Computed values

r²SCAN gives Rh3 Y1 Zn2 (space group P6/mmm) a reflectance at 450 nm of 55 %, a reflectance at 550 nm of 62 %, a reflectance at 633 nm of 67 % and a reflectance at 650 nm of 68 %.
r²SCAN predicts that CaPtInSn (space group Amm2) has a reflectance at 450 nm of 53 %, a reflectance at 550 nm of 52 %, a reflectance at 633 nm of 52 % and a reflectance at 650 nm of 52 %.
r²SCAN predicts that Ca2Mg3Ni2 (space group C2/m) has a reflectance at 450 nm of 64 %, a reflectance at 550 nm of 60 %, a reflectance at 633 nm of 61 % and a reflectance at 650 nm of 62 %.
r²SCAN gives In1 La2 Sn5 (space group Pbam) a reflectance at 450 nm of 66 %, a reflectance at 550 nm of 71 %, a reflectance at 633 nm of 72 % and a reflectance at 650 nm of 72 %.
r²SCAN predicts that body-centered cubic Sn has a reflectance at 450 nm of 90 %, a reflectance at 550 nm of 87 %, a reflectance at 633 nm of 86 % and a reflectance at 650 nm of 85 %.
r²SCAN gives Co5 Ni3 (space group Cmmm) a reflectance at 450 nm of 64 %, a reflectance at 550 nm of 60 %, a reflectance at 633 nm of 64 % and a reflectance at 650 nm of 65 %.
r²SCAN+U predicts that As1 Mn2 O6 (space group P42/mnm) has a reflectance at 450 nm of 15 %, a reflectance at 550 nm of 19 %, a reflectance at 633 nm of 16 % and a reflectance at 650 nm of 18 %.
r²SCAN gives CaLaNi2Ge4 (space group Amm2) a reflectance at 450 nm of 41 %, a reflectance at 550 nm of 44 %, a reflectance at 633 nm of 45 % and a reflectance at 650 nm of 45 %.
r²SCAN predicts that As1 La2 P3 Pd4 (space group P-4m2) has a reflectance at 450 nm of 43 %, a reflectance at 550 nm of 44 %, a reflectance at 633 nm of 41 % and a reflectance at 650 nm of 42 %.
r²SCAN predicts that Ag3 In2 Y1 (space group C2/m) has a reflectance at 450 nm of 58 %, a reflectance at 550 nm of 61 %, a reflectance at 633 nm of 65 % and a reflectance at 650 nm of 66 %.
r²SCAN predicts that Ca6 Ge1 Zn5 (space group Cmmm) has a reflectance at 450 nm of 55 %, a reflectance at 550 nm of 55 %, a reflectance at 633 nm of 60 % and a reflectance at 650 nm of 61 %.
r²SCAN gives Au1 Cd2 La1 Pt1 (space group I4mm) a reflectance at 450 nm of 39 %, a reflectance at 550 nm of 55 %, a reflectance at 633 nm of 52 % and a reflectance at 650 nm of 55 %.